Simulation summary

With r2SCAN+U, we obtain for Ca2FeMoO6 in C2/m a principal component of the electric field gradient at the molybdenum site of 3.04 ×10²¹ V/m², an asymmetry parameter of the electric field gradient at Mo of 0.85, a Mo quadrupolar coupling constant CQ (absolute value) of 1.62 MHz and a maximum molybdenum nuclear quadrupole resonance (NQR) frequency of 0.438 MHz.

Calculations on Tl3Sn2TaSe6 in C2/m with r2SCAN+rVV10 yield a principal component of the electric field gradient at the tin site of -0.89 ×10²¹ V/m², an asymmetry parameter of the electric field gradient at Sn of 0.37, a principal component of the electric field gradient at the tantalum site of 5.31 ×10²¹ V/m², an asymmetry parameter of the electric field gradient at Ta of 0.55, a Ta quadrupolar coupling constant CQ (absolute value) of 407 MHz and a maximum tantalum nuclear quadrupole resonance (NQR) frequency of 84.5 MHz.

Calculations on Ca2MnPt4Si3 in P-4m2 with r²SCAN yield a principal component of the electric field gradient at the calcium site of 1.16 ×10²¹ V/m², an asymmetry parameter of the electric field gradient at Ca of 0.10, a Ca quadrupolar coupling constant CQ (absolute value) of 1.14 MHz, a maximum calcium nuclear quadrupole resonance (NQR) frequency of 0.244 MHz, a principal component of the electric field gradient at the manganese site of 2.88 ×10²¹ V/m² and an asymmetry parameter of the electric field gradient at Mn of 0.00.

With r²SCAN, we obtain for RhRuTaO6 in P42nm a principal component of the electric field gradient at the tantalum site of -5.78 ×10²¹ V/m², an asymmetry parameter of the electric field gradient at Ta of 0.81, a Ta quadrupolar coupling constant CQ (absolute value) of 443 MHz and a maximum tantalum nuclear quadrupole resonance (NQR) frequency of 88.3 MHz.

With r²SCAN, we obtain for Mg5Zn2 in C2/c a principal component of the electric field gradient at the zinc site of -2.73 ×10²¹ V/m², an asymmetry parameter of the electric field gradient at Zn of 0.32, a Zn quadrupolar coupling constant CQ (absolute value) of 8.04 MHz and a maximum zinc nuclear quadrupole resonance (NQR) frequency of 2.37 MHz.

Calculations on Co2Rh in C2/m with r²SCAN yield a principal component of the electric field gradient at the rhodium site of 1.11 ×10²¹ V/m² and an asymmetry parameter of the electric field gradient at Rh of 0.30.

With r2SCAN+rVV10, we obtain for C11H9ClN4OS2 in P-1 a principal component of the electric field gradient at the oxygen site of -13.5 ×10²¹ V/m², an asymmetry parameter of the electric field gradient at O of 0.43, an O quadrupolar coupling constant CQ (absolute value) of 8.37 MHz, a maximum oxygen nuclear quadrupole resonance (NQR) frequency of 2.43 MHz, a principal component of the electric field gradient at the chlorine site of 34.5 ×10²¹ V/m² and an asymmetry parameter of the electric field gradient at Cl of 0.14.

With r²SCAN, we obtain for YPd8Pt4 in I4/mmm a principal component of the electric field gradient at the yttrium site of 0.69 ×10²¹ V/m² and an asymmetry parameter of the electric field gradient at Y of 0.00.